Calculated properties

| compound | symmetry | system | functional | remark | result |
|---|---|---|---|---|---|
| TaNbW6 | Cmmm | - | r²SCAN | - | states at Fermi level with spin-orbit coupling 0.34 per eV per atom; cohesive energy with spin-orbit coupling 7.50 eV/atom |
| yttrium bismuth plutonium oxide (Y2BiPuO8) | Cmmm | - | r2SCAN+U | - | electrons per atom (filled shells, Pu 6d) 1.4; band centre from the valence band top (filled shells, Pu 6d) -3.20 eV; electrons per atom (filled shells, Pu 5f) 4.7; band centre from the valence band top (filled shells, Pu 5f) -1.49 eV; electrons per atom (filled shells, O 2p) 4.8; band centre from the valence band top (filled shells, O 2p) -2.05 eV |
| Pt4Cu3Ga intermetallic | P4/mmm | - | r²SCAN | - | electrons per atom (filled shells, Ga 4p) 2.3; band centre from the Fermi level (filled shells, Ga 4p) -4.94 eV |
| lanthanum rhodium copper phosphide (LaRhCuP2) | I-4m2 | - | r²SCAN | - | absorption of a small sphere in water (400 to 700 nm) 17 μm²/μm³; absorption of a small sphere in water (700 to 1350 nm) 5.1 μm²/μm³ |
| Mg3BN3 | P4/mmm | at p = 16 GPa | WC | - | calculated band gap 0.20 eV |
| WMo3S2Te6 | Cm | neutral Te monovacancy (VTe) (site 1 of 6), 24 atoms per supercell | SCAN+rVV10 | doubtful | net spin moment of the cell 0.222 μB; largest spin moment on one atom 0.215 μB |
| ZrCuGa5 intermetallic | P4/mmm | - | r²SCAN | - | electrons per atom (filled shells, Ga 4p) 2.1; band centre from the Fermi level (filled shells, Ga 4p) -4.28 eV |
| PdCu4Au | F-43m | - | r²SCAN | - | interband ε2 (0.5 eV) 35; interband ε2 (0.75 eV) 25; interband ε2 (1 eV) 14; interband ε2 (1.25 eV) 7.8; interband ε2 (1.5 eV) 21; interband ε2 (2 eV) 24 |